Simulation summary

Crystal  Space group  Functional  Volume of the unit cell (8 atoms) [Å³]
La5ScTl2  P4/mmm  r2SCAN  249.2